Calculated properties

triclinic Sr7CrTa4V4O24 in P1, triclinic / r²SCAN+U / conventional cell volume: 494.0 Å³ / number of formula units Z: 1